{"compound": "monoclinic C7H9NOS", "space_group": "No. 14", "method": "r2SCAN+rVV10", "electron band mass [m_0]": 3.20}
{"compound": "CaAgCu2F8", "space_group": "I-4", "method": "DFT-r2SCAN", "electron band mass [m_0]": 4.00}
{"compound": "monoclinic MgV2Ir3Sb3", "space_group": "No. 9", "method": "DFT-r2SCAN", "electron band mass [m_0]": 1.10}
{"compound": "Ba4RhAsBrCl", "space_group": "P2/m", "method": "EV93", "electron band mass [m_0]": 0.54}
{"compound": "Ba2BiAlS5", "space_group": "Cmc21", "method": "r2SCAN+rVV10", "electron band mass [m_0]": 0.70}
{"compound": "orthorhombic Bi2SnO5", "space_group": "No. 62", "method": "DFT-r2SCAN", "electron band mass [m_0]": 0.78}
{"compound": "monoclinic C17H19ClN2S", "space_group": "No. 7", "method": "r2SCAN+rVV10", "electron band mass [m_0]": 4.70}
{"compound": "C13H22O", "space_group": "P-1", "method": "r2SCAN+rVV10", "electron band mass [m_0]": 6.60}
{"compound": "InAl2P2N", "space_group": "I-4m2", "method": "DFT (LDA)", "electron band mass [m_0]": 0.09}
{"compound": "trigonal Rb2NaRhH6", "space_group": "No. 164", "method": "DFT-r2SCAN", "electron band mass [m_0]": 1.00}
{"compound": "orthorhombic scandium oxyfluoride (ScOF)", "space_group": "No. 59", "method": "r2SCAN+D3(BJ)", "remark": "doubtful", "electron band mass [m_0]": 1.90}
{"compound": "monoclinic Cs3NbH8", "space_group": "No. 8", "method": "DFT-r2SCAN", "electron band mass [m_0]": 1.60}
{"compound": "orthorhombic Sr5ZrTi4O15", "space_group": "No. 65", "method": "DFT-r2SCAN", "electron band mass [m_0]": 0.94}
{"compound": "monoclinic C7HClKNO4", "space_group": "No. 14", "method": "r2SCAN+rVV10", "electron band mass [m_0]": 5.20}
{"compound": "orthorhombic RbK2LiCl4", "space_group": "No. 63", "method": "r2SCAN+rVV10", "electron band mass [m_0]": 0.47}
{"compound": "Al4CO4", "space_group": "Cmc21", "system": "+1.5% uniaxial strain along [001]", "method": "r2SCAN+D4", "electron band mass [m_0]": 0.40}
{"compound": "monoclinic BaSnS3", "space_group": "No. 12", "method": "DFT-r2SCAN", "electron band mass [m_0]": 0.78}
{"compound": "trigonal CsSmMgCl6", "space_group": "No. 149", "method": "r2SCAN+rVV10", "electron band mass [m_0]": 3.60}
{"compound": "rhombohedral Pb3Bi2Te2Se4", "space_group": "No. 166", "method": "r2SCAN+rVV10", "electron band mass [m_0]": 0.16}
{"compound": "triclinic C16H14N2O4Zn", "space_group": "No. 2", "method": "r2SCAN+rVV10", "electron band mass [m_0]": 47.00}
{"compound": "monoclinic lutetium pyrosilicate (Lu2Si2O7)", "space_group": "No. 12", "system": "at a pressure of 3 GPa", "method": "TM", "electron band mass [m_0]": 0.47}
{"compound": "monoclinic C6H13CdNO9", "space_group": "No. 4", "method": "r2SCAN+rVV10", "electron band mass [m_0]": 1.00}
{"compound": "monoclinic Cu2ZnSnS2Se2", "space_group": "No. 5", "method": "DFT-HSE06", "electron band mass [m_0]": 0.13}
{"compound": "orthorhombic LiMgFeO3", "space_group": "No. 44", "system": "uniaxially strained by +1.5% along [001]", "method": "DFT-r2SCAN", "electron band mass [m_0]": 3.44}